We ran r²SCAN+rVV10 on IrAl2 intermetallic (I4/mmm, #139) and found that its unit cell volume (Z = 2) is 84.53 Å³.
We ran PET-OMat-S (machine-learned potential) on tantalum niobium titanium silicide (TaNbTi6Si8) (Fmmm, #69) and found that its unit cell volume is 963.3 Å³ and its number of atoms in the cell is 64.
When Bi2InO4F (C2/m, #12) is calculated with DFT (r2SCAN), the unit cell volume (16 atoms) is 225.1 Å³ and the volume per atom is 14.07 Å³.
We ran DFT (r2SCAN) on hafnium vanadium oxide (Hf15VO32) (P1, #1) and found that its cell volume V (48 atoms) is 532.3 Å³.